Compound; Space group; Theory; Energy above competing phases [meV/atom]; States at Fermi level [per eV per atom]
Ce3EuErN5; P21/m; DFT (r2SCAN); 16; 0.74